Calculated properties

| Crystal | Symmetry | Method | ε<sub>2</sub> at 3 eV excluding the intraband (Drude) term | ε<sub>2</sub> at 5 eV excluding the intraband (Drude) term |
|---|---|---|---|---|
| ScVFe<sub>4</sub> | F-43m, no. 216 | DFT (r2SCAN) | 13 | 8.8 |
| Mn5Si3-type Nb<sub>5</sub>Si<sub>3</sub> | - | DFT (r2SCAN) | 18 | 10 |